{"compound": "rubidium molybdenyl iodate", "space_group": "Pna2_1, #33", "method": "r2SCAN", "field gradient Vzz (Rb) [×10²¹ V/m²]": 2.33, "field gradient's asymmetry (Rb)": 0.75, "quadrupole coupling size (Rb) [MHz]": 7.51, "highest NQR line (Rb) [MHz]": 4.09, "field gradient Vzz (Mo) [×10²¹ V/m²]": 7.95, "field gradient's asymmetry (Mo)": 0.36}
{"compound": "Al13Au9La4", "space_group": "P-6m2, #187", "method": "r2SCAN", "calculated band gap with spin-orbit coupling [eV]": 0.00}
{"compound": "ordered CdSe0.2S0.8", "space_group": "R3m, #160", "system": "N_S defect, 3a site at x = 0, y = 0, z = 0.25, growth conditions giving the lowest defect formation energy", "method": "r²SCAN+rVV10 with HSE06 band edges", "remark": "further charges may be stable", "formation energy with Fermi level in mid gap [eV]": 2.90}
{"compound": "C20H32Cl2MnN4O12", "space_group": "P-1, #2", "method": "r²SCAN+rVV10", "mean Bader basin volume (N) [Å³]": 9.5, "mean Bader basin volume (H) [Å³]": 3.7, "mean Bader basin volume (Mn) [Å³]": 10.2, "mean Bader basin volume (C) [Å³]": 10.0, "mean Bader basin volume (O) [Å³]": 17.8, "mean Bader basin volume (Cl) [Å³]": 33.0}